DFT results

formula, space group, system, functional, result
PbP₂O₇, P2₁, -, DFT (r2SCAN), electron band mass 0.69 mₑ
AgGeSiP₃, Cm, Vac_Si, r²SCAN with HSE06 band edges, (0/1-) acceptor level above the valence band 0.04 eV; (0/1-) acceptor level below the conduction band 0.27 eV; (1-/2-) double acceptor level above the valence band 0.18 eV; (1-/2-) double acceptor level below the conduction band 0.13 eV